DFT results

GGA-PBE run on ScInN2 (R3m) finished: heat of formation = -0.75 eV per atom